Simulation summary

[DFT (PBEsol)] Ba2Sr2SbBr5 (Immm): mean electron effective mass = 0.40 m_e
[DFT (r2SCAN)] GdSb5O12 (R-3m): mean electron effective mass = 15.00 m_e
[r2SCAN+U] Li5CrF8 (Cmmm): mean electron effective mass = 11.00 m_e
[HSE06 with spin-orbit coupling where it matters, over all directions] Ag2InBS4 (I-4): mean electron effective mass = 0.23 m_e
[HSE06+D3] C2H7NS (Cc): mean electron effective mass = 1.20 m_e
[r2SCAN+rVV10] Ba2ZnAsN (P21/m): mean electron effective mass = 0.75 m_e
[r2SCAN+rVV10] GaB2N2As (Fmm2): mean electron effective mass = 0.35 m_e
[DFT (r2SCAN)] Sm3TbO6 (R-3): mean electron effective mass = 0.48 m_e
[r2SCAN+rVV10] C12H18NiO4 (P-1): mean electron effective mass = 31.00 m_e
[DFT (r2SCAN)] GaVO4 (I-4): mean electron effective mass = 2.30 m_e
[r2SCAN+rVV10] RbPt2S3 (P-3m1): mean electron effective mass = 0.75 m_e
[r2SCAN+rVV10] C13H11ClF2N2O3 (P-1): mean electron effective mass = 3.00 m_e